Simulation summary

Formula	Symmetry	Theory	ΔH_f [eV per atom]
InMg	C2/m	r²SCAN	-0.10
NiCu2Al	R3m	PET-OMat-S (machine-learned potential)	-0.11
AgCu3Cl4	I-42m	r²SCAN	-0.56
H₆IrK₂Rb	Fm3̄m	PET-OMAD-S+D3(BJ) (machine-learned potential)	-0.42